Computed values

formula & method & remark & result \\
\hline
tin telluride (110) deposited on cadmium telluride (110) & r2SCAN+rVV10 with HSE06 band edges & this method missed its lab check & valence band lineup (SnTe measured from CdTe) 0.84 eV; conduction band lineup (SnTe measured from CdTe) -0.19 eV \\
CaCd2P2(10-11) deposited on BaMg2Sb2(0001), coincidence cell 2 & r2SCAN+rVV10 with HSE06 band edges & - & valence band lineup (CaCd2P2 measured from BaMg2Sb2) -0.230 eV; conduction band lineup (CaCd2P2 measured from BaMg2Sb2) 0.222 eV \\
Cu2CdGeTe4(001) deposited on KLaO2(0001) & r2SCAN+rVV10 with HSE06 band edges & - & valence band lineup (Cu2CdGeTe4 measured from KLaO2) 0.17 eV; conduction band lineup (Cu2CdGeTe4 measured from KLaO2) -4.43 eV \\
tungsten disulfide (0001) deposited on tungsten diselenide (0001), coincidence cell 2 & r2SCAN+rVV10 with HSE06 band edges & - & valence band lineup (WS2 measured from WSe2) -0.509 eV; conduction band lineup (WS2 measured from WSe2) -0.420 eV \\